{"formula": "C4H10N4O2", "sg": "P21/c", "xc": "r2SCAN+rVV10", "conduction-band density-of-states effective mass [m_0]": 5.5, "300 K effective density of conduction-band states N_C [cm^-3]": 3.3e+20, "energy distance from the lowest conduction band to the next [eV]": 0.00, "valence-band hole effective mass [m_0]": 6.7, "density of states effective mass of holes [m_0]": 9.0, "effective density of states for holes at T = 300 K [cm^-3]": 6.8e+20}
{"formula": "monoclinic CoOF3", "sg": "C2/m", "xc": "r2SCAN+U+rVV10", "conduction-band density-of-states effective mass [m_0]": 31, "300 K effective density of conduction-band states N_C [cm^-3]": 4.3e+21, "splitting between the lowest CB and the next like-spin CB [eV]": 0.05, "valence-band hole effective mass [m_0]": 14, "hole mass m_h along the layers [m_0]": 9.3, "density of states effective mass of holes [m_0]": 18}